DFT results

Ba4RhCuZn2 (P-6m2) / r²SCAN+rVV10 / Ba 5d partial density of states at the Fermi level per eV per Ba atom 0.74 / Rh 4d partial density of states at the Fermi level per eV per Rh atom 0.37 / Cu 3d partial density of states at the Fermi level per eV per Cu atom 0.042 / Zn 3d partial density of states at the Fermi level per eV per Zn atom 0.006
cubic Fe4InSb12 (#204) / r²SCAN / Fe 3d partial density of states at the Fermi level per eV per Fe atom 0.39 / In 5s partial density of states at the Fermi level per eV per In atom 0.041 / In 5p partial density of states at the Fermi level per eV per In atom 0.22 / Sb 5s partial density of states at the Fermi level per eV per Sb atom 0.017 / Sb 5p partial density of states at the Fermi level per eV per Sb atom 0.11
rhombohedral AgZn2Al2 (#166) / r²SCAN / Ag 4d partial density of states at the Fermi level per eV per Ag atom 0.025 / Zn 3d partial density of states at the Fermi level per eV per Zn atom 0.007 / Al 3p partial density of states at the Fermi level per eV per Al atom 0.21
AuTa2S6 (C2/m) / r²SCAN+rVV10 / Au 5d partial density of states at the Fermi level per eV per Au atom 0.28 / Ta 5d partial density of states at the Fermi level per eV per Ta atom 0.35 / S 3p partial density of states at the Fermi level per eV per S atom 0.17
hexagonal Ca5Bi3O12 (#189) / r²SCAN / Ca 3d partial density of states at the Fermi level per eV per Ca atom 0.013 / Bi 6s partial density of states at the Fermi level per eV per Bi atom 0.24 / Bi 6p partial density of states at the Fermi level per eV per Bi atom 0.007 / O 2p partial density of states at the Fermi level per eV per O atom 0.14
monoclinic Y4Pd2O (#11) / r²SCAN / Y 4d partial density of states at the Fermi level per eV per Y atom 1.02 / Pd 4d partial density of states at the Fermi level per eV per Pd atom 0.11 / O 2p partial density of states at the Fermi level per eV per O atom 0.041
monoclinic La5Ga (#12) / r²SCAN / La 5d partial density of states at the Fermi level per eV per La atom 0.95 / La 4f partial density of states at the Fermi level per eV per La atom 0.12 / Ga 4s partial density of states at the Fermi level per eV per Ga atom 0.028 / Ga 4p partial density of states at the Fermi level per eV per Ga atom 0.41
Mg2InSb2 (P-3m1) / r²SCAN+rVV10 / In 5s partial density of states at the Fermi level per eV per In atom 0.49 / In 5p partial density of states at the Fermi level per eV per In atom 0.064 / Sb 5s partial density of states at the Fermi level per eV per Sb atom 0.015 / Sb 5p partial density of states at the Fermi level per eV per Sb atom 0.39
Sc4S3 (Cmmm) / r²SCAN / Sc 3d partial density of states at the Fermi level per eV per Sc atom 0.72 / S 3p partial density of states at the Fermi level per eV per S atom 0.041
orthorhombic Ca7Pt2Ag2 (#44) / r²SCAN / Ca 3d partial density of states at the Fermi level per eV per Ca atom 0.38 / Pt 5d partial density of states at the Fermi level per eV per Pt atom 0.081 / Ag 4d partial density of states at the Fermi level per eV per Ag atom 0.020
Cr2Te3 (P-31c) / r²SCAN / Cr 3d partial density of states at the Fermi level per eV per Cr atom 0.24 / Te 5s partial density of states at the Fermi level per eV per Te atom 0.018 / Te 5p partial density of states at the Fermi level per eV per Te atom 0.19
Pd4AgS (C2/c) / r²SCAN / Pd 4d partial density of states at the Fermi level per eV per Pd atom 0.40 / Ag 4d partial density of states at the Fermi level per eV per Ag atom 0.065 / S 3p partial density of states at the Fermi level per eV per S atom 0.57
ScCo3Ga2 (P6/mmm) / r²SCAN / Sc 3d partial density of states at the Fermi level per eV per Sc atom 0.42 / Co 3d partial density of states at the Fermi level per eV per Co atom 0.76 / Ga 4s partial density of states at the Fermi level per eV per Ga atom 0.019 / Ga 4p partial density of states at the Fermi level per eV per Ga atom 0.21
trigonal Sc4Sn2CN (#164) / r²SCAN / Sc 3d partial density of states at the Fermi level per eV per Sc atom 0.63 / Sn 5s partial density of states at the Fermi level per eV per Sn atom 0.022 / Sn 5p partial density of states at the Fermi level per eV per Sn atom 0.22 / C 2p partial density of states at the Fermi level per eV per C atom 0.018 / N 2p partial density of states at the Fermi level per eV per N atom 0.021
monoclinic NiMnFeS3 (#11) / r²SCAN+rVV10 / Ni 3d partial density of states at the Fermi level per eV per Ni atom 0.17 / Mn 3d partial density of states at the Fermi level per eV per Mn atom 0.026 / Fe 3d partial density of states at the Fermi level per eV per Fe atom 0.29 / S 3p partial density of states at the Fermi level per eV per S atom 0.060
monoclinic Sr2CoGe2 (#12) / r²SCAN / Sr 4d partial density of states at the Fermi level per eV per Sr atom 0.20 / Co 3d partial density of states at the Fermi level per eV per Co atom 0.55 / Ge 4s partial density of states at the Fermi level per eV per Ge atom 0.014 / Ge 4p partial density of states at the Fermi level per eV per Ge atom 0.23
tetragonal Pt6CuGa (#123) / r²SCAN / Pt 5d partial density of states at the Fermi level per eV per Pt atom 0.96 / Cu 3d partial density of states at the Fermi level per eV per Cu atom 0.49 / Ga 4s partial density of states at the Fermi level per eV per Ga atom 0.31 / Ga 4p partial density of states at the Fermi level per eV per Ga atom 0.14
orthorhombic Ti2NbP (#62) / r²SCAN / Ti 3d partial density of states at the Fermi level per eV per Ti atom 0.72 / Nb 4d partial density of states at the Fermi level per eV per Nb atom 0.64 / P 3p partial density of states at the Fermi level per eV per P atom 0.053
tetragonal ScHf2Ge2 (#127) / r²SCAN / Sc 3d partial density of states at the Fermi level per eV per Sc atom 0.92 / Hf 5d partial density of states at the Fermi level per eV per Hf atom 0.77 / Ge 4s partial density of states at the Fermi level per eV per Ge atom 0.005 / Ge 4p partial density of states at the Fermi level per eV per Ge atom 0.091
orthorhombic ScGe (#63) / r²SCAN / Sc 3d partial density of states at the Fermi level per eV per Sc atom 0.80 / Ge 4s partial density of states at the Fermi level per eV per Ge atom 0.010 / Ge 4p partial density of states at the Fermi level per eV per Ge atom 0.16
Ba2LaNb5O15 (P4/mbm) / r²SCAN / Ba 5d partial density of states at the Fermi level per eV per Ba atom 0.018 / La 5d partial density of states at the Fermi level per eV per La atom 0.028 / La 4f partial density of states at the Fermi level per eV per La atom 0.063 / Nb 4d partial density of states at the Fermi level per eV per Nb atom 0.59 / O 2p partial density of states at the Fermi level per eV per O atom 0.028
LaPd3As2 (C2/m) / r²SCAN / La 5d partial density of states at the Fermi level per eV per La atom 0.44 / La 4f partial density of states at the Fermi level per eV per La atom 0.072 / Pd 4d partial density of states at the Fermi level per eV per Pd atom 0.32 / As 4s partial density of states at the Fermi level per eV per As atom 0.023 / As 4p partial density of states at the Fermi level per eV per As atom 0.41
tetragonal LaAu2GaAl (#129) / r²SCAN / La 5d partial density of states at the Fermi level per eV per La atom 1.03 / La 4f partial density of states at the Fermi level per eV per La atom 0.10 / Au 5d partial density of states at the Fermi level per eV per Au atom 0.12 / Ga 4s partial density of states at the Fermi level per eV per Ga atom 0.058 / Ga 4p partial density of states at the Fermi level per eV per Ga atom 0.36 / Al 3p partial density of states at the Fermi level per eV per Al atom 0.58
AgAuZn (P63/mmc) / r²SCAN / Ag 4d partial density of states at the Fermi level per eV per Ag atom 0.045 / Au 5d partial density of states at the Fermi level per eV per Au atom 0.056 / Zn 3d partial density of states at the Fermi level per eV per Zn atom 0.005
orthorhombic Dy2OsB6 (#55) / r²SCAN / Dy 5d partial density of states at the Fermi level per eV per Dy atom 0.15 / Os 5d partial density of states at the Fermi level per eV per Os atom 0.10 / B 2p partial density of states at the Fermi level per eV per B atom 0.029
ScHfPt4Al2 (P-6m2) / r²SCAN / Sc 3d partial density of states at the Fermi level per eV per Sc atom 0.69 / Hf 5d partial density of states at the Fermi level per eV per Hf atom 0.71 / Pt 5d partial density of states at the Fermi level per eV per Pt atom 0.18 / Al 3p partial density of states at the Fermi level per eV per Al atom 0.74
SnTaS3 (Pnma) / r²SCAN+rVV10 / Sn 5s partial density of states at the Fermi level per eV per Sn atom 0.047 / Sn 5p partial density of states at the Fermi level per eV per Sn atom 0.22 / Ta 5d partial density of states at the Fermi level per eV per Ta atom 1.10 / S 3p partial density of states at the Fermi level per eV per S atom 0.14
hexagonal Sc2Ru12P7 (#174) / r²SCAN / Sc 3d partial density of states at the Fermi level per eV per Sc atom 0.45 / Ru 4d partial density of states at the Fermi level per eV per Ru atom 0.60 / P 3p partial density of states at the Fermi level per eV per P atom 0.14
orthorhombic Ba2PdCuSn4 (#38) / r²SCAN / Ba 5d partial density of states at the Fermi level per eV per Ba atom 0.43 / Pd 4d partial density of states at the Fermi level per eV per Pd atom 0.22 / Cu 3d partial density of states at the Fermi level per eV per Cu atom 0.15 / Sn 5s partial density of states at the Fermi level per eV per Sn atom 0.045 / Sn 5p partial density of states at the Fermi level per eV per Sn atom 0.45
Sr3Au2Sb2 (C2/m) / r²SCAN+rVV10 / Sr 4d partial density of states at the Fermi level per eV per Sr atom 0.33 / Au 5d partial density of states at the Fermi level per eV per Au atom 0.062 / Sb 5s partial density of states at the Fermi level per eV per Sb atom 0.034 / Sb 5p partial density of states at the Fermi level per eV per Sb atom 0.66
monoclinic CoRhPd4 (#12) / r²SCAN / Co 3d partial density of states at the Fermi level per eV per Co atom 0.88 / Rh 4d partial density of states at the Fermi level per eV per Rh atom 1.22 / Pd 4d partial density of states at the Fermi level per eV per Pd atom 0.66
monoclinic ScRuAl2 (#11) / r²SCAN / Sc 3d partial density of states at the Fermi level per eV per Sc atom 0.48 / Ru 4d partial density of states at the Fermi level per eV per Ru atom 0.53 / Al 3p partial density of states at the Fermi level per eV per Al atom 0.26